Simulation summary

triclinic Cd$_{3}$Zn$_{5}$Hg$_{2}$S$_{2}$Te$_{8}$ [P1, triclinic] by PBEsol → unit cell volume 576.3 Å³, number of atoms in the cell 20
rhombohedral ZnPbSeTe [R3m, rhombohedral] by PBE → unit cell volume (hexagonal axes, Z = 3) 418.9 Å³
tetragonal Al$_{4}$Rh$_{5}$Zr [P4/mmm, tetragonal] by PBEsol → unit cell volume (10 atoms) 139.1 Å³
MgAg2SiS4 [I-42m] by r2SCAN → unit-cell volume 345.9 Å³, number of formula units Z 2